Computed values

| Crystal | Space group | Theory | Result |
|---|---|---|---|
| CaAg4O3 | P-1 | r2SCAN | volume of the conventional unit cell 267.5 Å³; number of formula units Z 2; volume per atom 16.72 Å³ |
| LiCuS | R3 | HSE06 | volume of the conventional unit cell (hexagonal axes, Z = 12) 552.6 Å³ |
| K2AgFeCl6 | P2_1/c | r2SCAN+U+rVV10 | volume of the conventional unit cell (20 atoms) 489.2 Å³ |
| BaP3 | C2/m | r2SCAN+rVV10 | volume of the conventional unit cell (Z = 4) 393.4 Å³; volume per atom 24.59 Å³ |